Calculated properties

| Compound | Space group | Method | M_tot [μB per formula unit] |
|---|---|---|---|
| YCoB2 | #62 | DFT-r2SCAN | 0.00 |
| KLiZnO2 | #12 | DFT-r2SCAN | 0.00 |
| HfTi2Nb6Mo | R-3m | DFT-r2SCAN | 0.00 |
| BaPt2S3 | P41212 | DFT-r2SCAN | 0.00 |